Calculations on SnGe₆C in Pm with DFT-r2SCAN yield a cell volume V of 168.1 Å³ and a number of formula units Z of 1.
With r2SCAN+rVV10, we obtain for TlSbO₂ in C2/c a cell volume V (Z = 4) of 318.2 Å³.
Calculations on TaWMoRh in P4mm with vdW-DF3-opt2 yield a cell volume of 63.10 Å³, a number of atoms in the cell of 4 and a volume per atom of 15.78 Å³.
With DFT-PBEsol, we obtain for low clinoenstatite MgSiO₃ a unit cell volume (40 atoms) of 417.1 Å³ and a volume per atom of 10.43 Å³.
With SOGGA, we obtain for SrZn₅P₄ in P-3m1 a volume of the conventional unit cell (Z = 1) of 177.8 Å³.
Calculations on W₂Mo₂Si₅Ge₃ in I4mm with DFT-r2SCAN yield a cell volume V (24 atoms) of 336.1 Å³.
Calculations on graphitic ZnO with HSEsol yield a unit cell volume (Z = 2) of 44.24 Å³ and a volume per atom of 11.06 Å³.
Calculations on AgVF₅ in Pnma with PBE+U yield a cell volume V of 454.4 Å³ and a number of formula units Z of 4.